{"compound": "MgB4", "space_group": "Pnma", "method": "HSE06+SOC", "undoped conductivity over relaxation time (600 K) [×10¹⁸ per Ω m s]": 0.012, "undoped conductivity over relaxation time (900 K) [×10¹⁸ per Ω m s]": 0.18}